DFT results

Ga₃I₂Br in Cmcm / r²SCAN+rVV10 / unit cell volume (24 atoms) 751.7 Å³
SrLa₂Mn₂O₇ in I4mm / r²SCAN+U / unit cell volume (Z = 2) 309.4 Å³
YSc2AlN4 in I-4m2 / LDA / volume of the unit cell (16 atoms) 179.8 Å³
Zr₃Ti₃Ga₂ in P-6m2 / PBEsol / unit-cell volume 143.5 Å³ / number of formula units Z 1
SiSe₃ in P2₁/m / r²SCAN+rVV10 / volume of the unit cell (8 atoms) 200.7 Å³
rock-salt AgF in Fm-3m / PBE / unit cell volume (Z = 4) 126.8 Å³
U3Si in I4/mcm / r²SCAN / cell volume 302.8 Å³ / number of atoms in the cell 16 / volume per atom 18.93 Å³
YScCu in P4/nmm / r²SCAN+D3(BJ) / volume of the unit cell 133.2 Å³ / number of formula units Z 2
Rh2CoPb in I4/mmm / r²SCAN (remark: doubtful: it relaxed to a cell whose proportions differ from the given one's by over 8%) / cell volume V (8 atoms) 123.3 Å³ / volume per atom 15.41 Å³
WNi3Zn2 in P4/mmm / MACE-MPA-0 (machine-learned potential) / volume of the conventional unit cell 74.87 Å³ / number of formula units Z 1
GaAs / r²SCAN0 / unit cell volume (8 atoms) 179.4 Å³
Bi3AsSe6 in Cm / MACE-MPA-0+D3(BJ) (machine-learned potential) / unit-cell volume (Z = 2) 539.6 Å³
Fe₂TlAs₂ in Cmcm / r²SCAN / volume of the unit cell (20 atoms) 428.0 Å³ / volume per atom 21.40 Å³
MgHg₄O₅ in I4/m / optPBE-vdW / volume of the conventional unit cell 291.3 Å³ / number of formula units Z 2
BaZn₄As₂ in Cmmm / r²SCAN+rVV10 / unit-cell volume 280.4 Å³ / number of atoms in the cell 14
SrSnN₂ in P4/nmm / SevenNet-0+D3(BJ) (machine-learned potential) / volume of the conventional unit cell 133.4 Å³ / number of atoms in the cell 8
CdAs₂ in I4₁22 / AM05 / conventional cell volume (Z = 4) 297.1 Å³ / volume per atom 24.76 Å³
AlIn₂N₂P in Imm2 / MS-PBEl / unit cell volume (Z = 2) 203.4 Å³
TaAgCu₂ in Fm-3m / vdW-DF / volume of the conventional unit cell 244.3 Å³ / number of formula units Z 4
HfIr₂Ga in I4/mmm / MACE-MPA-0 (machine-learned potential) / cell volume 125.9 Å³ / number of atoms in the cell 8
Na₂₃AuSi₁₂O₃₆ in P1 / HSE06 / volume of the unit cell (Z = 1) 947.5 Å³
cubic quadruple perovskite LaMn₇O₁₂ / r²SCAN / cell volume V 414.8 Å³ / number of formula units Z 2
MnRu₄Pb₃ in I4/mmm / PBEsol / volume of the unit cell 265.1 Å³ / number of atoms in the cell 16
Pt₃Au in Pmmm / SevenNet-0 (machine-learned potential) / unit cell volume 64.92 Å³ / number of formula units Z 1